Simulation summary

* NaCl-type SnAs: PBEsol (remark: doubtful) volume of the conventional unit cell (Z = 4) 186.7 Å³, volume per atom 23.34 Å³
* ZrSeS (space group P3m1): HSE06+D3 volume of the conventional unit cell 67.77 Å³, number of atoms in the cell 3
* I6 Ni1 Zr1 (space group No. 146): r²SCAN+rVV10 volume of the conventional unit cell (hexagonal axes) 863.8 Å³, number of formula units Z 3
* Mo1 P1 (space group No. 109): SevenNet-l3i5 (machine-learned potential) volume of the conventional unit cell (Z = 4) 115.6 Å³